First-principles data

According to r2SCAN+rVV10, the MgF2(110) [P4_2/mnm]/TaN(100) [Fm-3m] interface (remark: this method missed its lab check) has a static permittivity of the film's bulk crystal along the normal of 5.29 and an electronic permittivity of the film's bulk crystal along the normal of 1.96.
At the r2SCAN+U level, trigonal Cd2 F9 Mn1 Rb3 (P-3m1) shows an energy of formation of -2.8 eV/atom.
At the HSE06 hybrid DFT level, Cl substituting for C adjacent to vanadium substituting for Si in 4H-SiC (remark: another spin is within 0.1 eV) shows a net spin moment (charge +1) of 3 μB and a net spin moment (charge 0) of 2 μB.
At the HSE06 hybrid DFT level, monoclinic C14H12Cl2N2 (P2_1/c) shows a computed least direct gap of 2.97 eV and a computed band gap with spin-orbit coupling of 2.93 eV.
At the r2SCAN+D3(BJ) level, monoclinic Cu1 Ga1 Te2 (Pm) (+0.8% biaxial strain in the (001) plane) (remark: doubtful: the gap is so narrow that the bands may be crossed or inverted) shows a computed band gap of 0.1 eV. In the lab, unstrained Cu1 Ga1 Te2 (phase not stated) shows a band gap of 1.23 eV (298 K, direct).
At the r2SCAN meta-GGA level, tetragonal Ag2 B1 Ga1 O4 (I-4) (remark: signs depend on the cell's orientation) shows a piezoelectric strain coefficient (d14) of 6.4 pC/N, a piezoelectric strain coefficient (d15) of -3.7 pC/N, a piezoelectric strain coefficient (d31) of -6.2 pC/N and a piezoelectric strain coefficient (d36) of 3.0 pC/N.
At the r2SCAN meta-GGA level, rhombohedral O12 S3 Zn1 Zr1 (R3c) shows an electrons per atom (filled shells, Zn 3d) of 10, a band centre from the valence band top (filled shells, Zn 3d) of -3.37 eV, an electrons per atom (filled shells, Zr 4d) of 1.8, a band centre from the valence band top (filled shells, Zr 4d) of -4.62 eV, an electrons per atom (filled shells, S 3p) of 1.2 and a band centre from the valence band top (filled shells, S 3p) of -6.29 eV.
According to r2SCAN shifted to the HSE06 gap, orthorhombic Ag2 Ge1 K2 S4 (Fddd) has a refractive index at 589 nm (along a) of 2.31, a refractive index at 589 nm (along b) of 2.28 and a refractive index at 589 nm (along c) of 2.35.
At the r2SCAN with HSE06 band edges level, La on Y's site in orthorhombic YF3 (Pnma) (in the growth that favours it most) shows a formation energy with Fermi level in mid gap of 0.31 eV.
At the r2SCAN meta-GGA level, tetragonal Al1 Ga2 Y5 (I4/mcm) shows a states at the Fermi level per eV per atom of its element (Y 4d) of 0.82, a states at the Fermi level per eV per atom of its element (Ga 4s) of 0.023, a states at the Fermi level per eV per atom of its element (Ga 4p) of 0.27 and a states at the Fermi level per eV per atom of its element (Al 3p) of 0.17.
At the r2SCAN with HSE06 band edges level, F substituting for O in orthorhombic Mg1 O6 Pd2 Pt1 (Cmmm) (site 4j at 0 0.15 0.5, in equilibrium with the phases into which the crystal would decompose) (remark: further charges may be stable) shows a formation energy with Fermi level at valence band top (charge +1) of 1.18 eV.
According to r2SCAN+rVV10, rhombohedral Ge1 Sb3 Se6 (R3) has a plasma frequency of 1.59 eV, a rms Fermi velocity of 3.08 ×10⁵ m/s, a resistivity times mean free path of 63.0 ×10⁻¹⁶ Ω m², a lowest plasma frequency of 1.16 eV, a highest plasma frequency of 1.76 eV and a resistivity times mean free path along best axis of 53.9 ×10⁻¹⁶ Ω m².
At the DFT (PBEsol) level, monoclinic Ni7 Rh3 (C2/m) shows a shortest distance from Rh to its first shell of neighbours of 2.493 Å and a longest distance from Rh to its first shell of neighbours of 2.578 Å.
According to r2SCAN meta-GGA, rock-salt ScN (Fm-3m) (at 300 K) has a frequency below which heat is carried (50%) of 171 cm-1 and a frequency below which heat is carried (90%) of 376 cm-1.
At the r2SCAN+U+rVV10 level, tetragonal Cl7 In1 Mn2 Rb2 (I4/mmm) shows a distance to the next valence band of its spin of 0.00 eV.
At the r2SCAN meta-GGA level, rhombohedral Ga1 O2 V1 (R-3m) shows a volume of 11 Å³/atom.
At the HSE06 hybrid DFT level, PtAl2Br8 (C2/m) shows a computed least direct gap of 3.34 eV, a computed band gap with spin-orbit coupling of 3.15 eV and a computed least direct gap with spin-orbit coupling of 3.15 eV.
At the r2SCAN meta-GGA level, an orthorhombic O12 Sb4 Sn1(201) slab (Pbcn) (remark: may be polar) shows a surface energy of 1.0 J/m2.
At the r2SCAN meta-GGA level, tetragonal Ba1 Fe1 Ir1 P2 (I-4m2) shows a mean Bader basin volume (Ba) of 25.7 Å³, a mean Bader basin volume (Fe) of 11.6 Å³, a mean Bader basin volume (Ir) of 20.1 Å³ and a mean Bader basin volume (P) of 20.4 Å³.
At the r2SCAN meta-GGA level, Gd5O4(TeO3)2Br3 (C2/m) shows an electrons per atom (filled shells, Te 5p) of 1.9, a band centre from the valence band top (filled shells, Te 5p) of -4.30 eV, an electrons per atom (filled shells, Br 4p) of 5.5, a band centre from the valence band top (filled shells, Br 4p) of -1.08 eV, an electrons per atom (filled shells, O 2p) of 4.9 and a band centre from the valence band top (filled shells, O 2p) of -2.18 eV.
According to r2SCAN+rVV10, amorphous SiB0.176 (density 2.456 g/cm³) (remark: a learned potential made the glass; this method failed its lab check; its conductivities tend to be low) has a Allen-Feldman thermal conductivity (600 K) of 0.808 W/(m K).
At the r2SCAN+rVV10 level, H8Co3P2O12 (P21/c) shows a largest spin moment on one atom of 2.650 μB.
According to r2SCAN+U, triclinic O32 V1 Zr15 (P1) has a mean Bader basin volume (Zr) of 10.0 Å³, a mean Bader basin volume (V) of 7.4 Å³ and a mean Bader basin volume (O) of 12.7 Å³.
According to HSE06 + SOC, monoclinic P1 Ru1 S1 (P2_1/c) has a undoped conductivity over relaxation time (600 K) of 6.1e-05 ×10¹⁸ per Ω m s and a undoped conductivity over relaxation time (900 K) of 0.0063 ×10¹⁸ per Ω m s.
According to BEEF-vdW, on RPBE's structures, the (0001) surface of NaCo4O8 (R-3m) (remark: relaxed again to a volume 9% larger than its try's) has an adsorption energy of O by BEEF-vdW of 3.24 eV.
According to r2SCAN meta-GGA, a solid solution of zirconium in titanium at a temperature of 550 K has a free energy of segregation to grain boundaries of -0.159 eV, a segregation energy at the deepest site of -0.223 eV and a volume added per dissolved atom of 6.159 Å³.
At the r2SCAN meta-GGA level, the (100) surface of V3Te (Pm-3n) (ending in V over V2Te and, on the other side, ending in V2Te over V) shows a mean surface energy of 2.07 J/m² and a mean tensile surface stress averaged over directions of 2.1 N/m.
At the DFT (PBEsol) level, V5Fe (Cmmm) shows an elastic Debye temperature of 452.1 K.
According to r2SCAN+U, orthorhombic Cr1 Mg1 O4 V1 (Imma) has a site moments (Cr) of 2.44 μB and a site moments (V) of -1.52 μB.
According to r2SCAN+rVV10 with HSE06 band edges, S on N's site in h-BN (P63/mmc) (in the growth that favours it most) has a formation energy with Fermi level at valence band top (charge +1) of 0.23 eV, a formation energy with Fermi level at valence band top (charge 0) of 4.11 eV and a formation energy with Fermi level at valence band top (charge -1) of 8.51 eV.
According to HSE06 + SOC, hole-type charge carriers in monoclinic O3 Se1 Sr1 (P2_1/m) has a Seebeck coefficient at 900 K (doping 1e+18 per cm³) of 791 μV/K, a Seebeck coefficient at 900 K (doping 1e+19 per cm³) of 593 μV/K, a Seebeck coefficient at 900 K (doping 1e+20 per cm³) of 394 μV/K and a Seebeck coefficient at 900 K (doping 1e+21 per cm³) of 198 μV/K.
At the r2SCAN meta-GGA level, an orthorhombic Hg1 S3 Zn2(100) slab (Fdd2) (S termination above HgZn2S, from the bulk band edges) shows a surface electron affinity of 4.6 eV.